Simulation summary

α′-CoFe by EAM (force field) -> unit cell volume 22.75 Å³, number of formula units Z 1, volume per atom 11.37 Å³
monoclinic TaSb2 (space group C2/m, No. 12) by PBE -> unit cell volume (12 atoms) 276.2 Å³, volume per atom 23.02 Å³
MgCdGe2P4 (space group I-4) by PET-MAD-S 1.6 (machine-learned potential) -> unit cell volume 357.4 Å³, number of formula units Z 2
Pb2CdSnTe4 (space group R-3m) by r2SCAN -> unit cell volume (hexagonal axes) 778.6 Å³, number of atoms in the cell 24
Sc3Ni2As3 (space group Imm2) by r²SCAN+rVV10 -> unit cell volume 276.8 Å³, number of atoms in the cell 16
triclinic SrAs2Se2S2 (space group P1, No. 1) by r2SCAN -> unit cell volume (Z = 1) 197.8 Å³, volume per atom 28.26 Å³
tetragonal InAl2N3 (space group I-4m2, No. 119) by PBEsol -> unit cell volume 143.7 Å³, number of formula units Z 2, volume per atom 11.97 Å³
15R-ZnS by PET-OMat-S (machine-learned potential) -> unit cell volume (hexagonal axes) 606.5 Å³, number of atoms in the cell 30